Computed values

* petedunnite (CaZnSi2O6) in C2/c: r2SCAN average Ca vibrational frequency ωav 212 1/cm, average Zn vibrational frequency ωav 177 1/cm, average Si vibrational frequency ωav 584 1/cm, average O vibrational frequency ωav 502 1/cm
* Ca3AsCl3 in Pm-3m: r²SCAN+rVV10 average Ca vibrational frequency ωav 175 1/cm, average As vibrational frequency ωav 161 1/cm, average Cl vibrational frequency ωav 134 1/cm
* distorted infinite-layer CaFeO2: r²SCAN+U average Ca vibrational frequency ωav 219 1/cm, average Fe vibrational frequency ωav 215 1/cm, average O vibrational frequency ωav 376 1/cm
* PdGeSeS2 in C2/m: r²SCAN+rVV10 average Pd vibrational frequency ωav 151 1/cm, average Ge vibrational frequency ωav 203 1/cm, average Se vibrational frequency ωav 170 1/cm, average S vibrational frequency ωav 264 1/cm
* LiScP2O7 in P21: r2SCAN average Li vibrational frequency ωav 352 1/cm, average Sc vibrational frequency ωav 291 1/cm, average P vibrational frequency ωav 646 1/cm, average O vibrational frequency ωav 521 1/cm
* MgMnGa4Se8 in C2: r²SCAN+rVV10 average Mg vibrational frequency ωav 251 1/cm, average Mn vibrational frequency ωav 163 1/cm, average Ga vibrational frequency ωav 177 1/cm, average Se vibrational frequency ωav 149 1/cm
* NaBaAlS3 in Pnma: r2SCAN average Na vibrational frequency ωav 133 1/cm, average Ba vibrational frequency ωav 85 1/cm, average Al vibrational frequency ωav 338 1/cm, average S vibrational frequency ωav 219 1/cm
* Ag2SeO4 in I-42m: r2SCAN average Ag vibrational frequency ωav 82 1/cm, average Se vibrational frequency ωav 315 1/cm, average O vibrational frequency ωav 411 1/cm
* Cs7Au5O2 in Immm: r2SCAN average Cs vibrational frequency ωav 55 1/cm, average Au vibrational frequency ωav 44 1/cm, average O vibrational frequency ωav 318 1/cm
* VO2F in Pnma: r²SCAN+rVV10 average V vibrational frequency ωav 372 1/cm, average O vibrational frequency ωav 466 1/cm, average F vibrational frequency ωav 318 1/cm
* CdAs2 in I4122: r²SCAN+rVV10 average Cd vibrational frequency ωav 93 1/cm, average As vibrational frequency ωav 169 1/cm
* MgZnSi2O6 in C2/c: r2SCAN average Mg vibrational frequency ωav 315 1/cm, average Zn vibrational frequency ωav 190 1/cm, average Si vibrational frequency ωav 594 1/cm, average O vibrational frequency ωav 520 1/cm
* FeIrBr6 in P-31c: r²SCAN+U+rVV10 average Fe vibrational frequency ωav 172 1/cm, average Ir vibrational frequency ωav 145 1/cm, average Br vibrational frequency ωav 132 1/cm
* CaSnS2F in P4/nmm: r²SCAN+rVV10 average Ca vibrational frequency ωav 209 1/cm, average Sn vibrational frequency ωav 114 1/cm, average S vibrational frequency ωav 197 1/cm, average F vibrational frequency ωav 290 1/cm
* SrCrF5 in C2/c: r²SCAN+U average Sr vibrational frequency ωav 149 1/cm, average Cr vibrational frequency ωav 340 1/cm, average F vibrational frequency ωav 285 1/cm
* HfZrGa in Fmmm: r2SCAN average Hf vibrational frequency ωav 105 1/cm, average Zr vibrational frequency ωav 145 1/cm, average Ga vibrational frequency ωav 174 1/cm